{"compound": "Ti6S", "space_group": "Cmcm", "method": "r²SCAN", "shear modulus G [GPa]": 40, "E-modulus [GPa]": 109}
{"compound": "Ba2AuGa7", "space_group": "P4mm", "method": "r²SCAN", "shear modulus G [GPa]": 31.4, "E-modulus [GPa]": 79.7, "lateral contraction ratio ν": 0.27, "mass density [g/cm^3]": 7.09, "incompressibility K [GPa]": 57.6, "AU": 0.14}
{"compound": "V3SbO9", "space_group": "Cc", "method": "r²SCAN", "shear modulus G [GPa]": 11.7, "E-modulus [GPa]": 25.8, "lateral contraction ratio ν": 0.10, "mass density [g/cm^3]": 3.17, "incompressibility K [GPa]": 8.1, "AU": 2.2}
{"compound": "benitoite-type TlGe3TaO9", "method": "r²SCAN", "shear modulus G [GPa]": 37.3, "E-modulus [GPa]": 96.0, "lateral contraction ratio ν": 0.29, "mass density [g/cm^3]": 5.66, "incompressibility K [GPa]": 72.9, "AU": 0.36}